At the MACE-MPA-0 (machine-learned potential) level, Ge$_{2}$AlTaO$_{6}$ (R-3m) shows a cell volume (hexagonal axes, 30 atoms) of 368.9 Å³ and a volume per atom of 12.30 Å³.
At the LDA level, rock salt zirconium(III) nitride shows a cell volume (Z = 4) of 93.13 Å³.